Computed values

With DFT-r2SCAN, we obtain for Ag6Se2S (C2/c) an energy separation between the two highest valence bands of 0.44 eV.
Calculations on Br8 In3 Mn1 Rb3 (R-3m) with r2SCAN+U+rVV10 yield a magnetic moment per atom of 0.33 μ_B/atom.